Calculated properties

trigonal NaPtO6I (No. 149) by MACE-MPA-0 (machine-learned potential) -> unit-cell volume (9 atoms) 125.4 Å³, volume per atom 13.93 Å³
KCuVN2 (P-4m2) by GGA-PBEsol -> unit-cell volume (5 atoms) 74.44 Å³
tetragonal Zr9Ta3Pd32Al14 (No. 99) by r²SCAN -> unit-cell volume (Z = 1) 921.6 Å³
monoclinic Ag3Sb2F18 (No. 14) by r2SCAN+rVV10 -> unit-cell volume (Z = 2) 619.6 Å³
tetragonal LaSc2Fe (No. 123) by r²SCAN -> unit-cell volume 94.56 Å³, number of atoms in the cell 4, volume per atom 23.64 Å³
cubic NbPt3 (No. 221) by PET-OMat-S (machine-learned potential) -> unit-cell volume (4 atoms) 64.04 Å³
trigonal CsScW2O8 (No. 164) by r²SCAN -> unit-cell volume 241.0 Å³, number of formula units Z 1
orthorhombic CdV2O4 (No. 63) by PET-OMat-S (machine-learned potential) (remark: not the ground state; doubtful: it relaxed to a cell whose proportions differ from the given one's by over 8%) -> unit-cell volume (28 atoms) 312.5 Å³